DFT results

Within r2SCAN+U, Ag2MnI4 (I-42m) is found to have a net spin moment of 0.00 Bohr magnetons per atom.
NaCaP (Pnma) was studied in r2SCAN+rVV10, where its net spin moment equals 0.00 Bohr magnetons per atom.
GdMo2SiC (Cmcm) was studied in DFT (r2SCAN), where its net spin moment equals 0.00 Bohr magnetons per atom.
Within DFT (PBEsol), LuSc2Co (Cmcm) is found to have a net spin moment of 0.00 Bohr magnetons per atom.
Mg6Pd (I4/mmm) was studied in DFT (PBE), where its net spin moment equals 0.00 Bohr magnetons per atom.
MoSBr (F-43m) was studied in DFT (r2SCAN), where its net spin moment equals 0.00 Bohr magnetons per atom.
Tl2SnTe2 (R-3m) was studied in r2SCAN+rVV10, where its net spin moment equals 0.00 Bohr magnetons per atom.
Within DFT (r2SCAN), LiAu4 (I4/m) is found to have a net spin moment of 0.00 Bohr magnetons per atom.